Computed values

[r²SCAN+rVV10 with HSE06 band edges] P-4m2 InGaAs2(001) [zincblende (100)] on P4/nmm SnO(001): band offset VBM(film) − VBM(substrate) = 0.04 eV, band offset CBM(film) − CBM(substrate) = 0.35 eV
[r²SCAN] orthorhombic perovskite gadolinium orthogallate, F interstitial defect (Fᵢ): volume occupied by a single inserted F atom = 12.4 Å³, total magnetic moment of the cell with one extra F atom relative to the pristine cell = 1 μB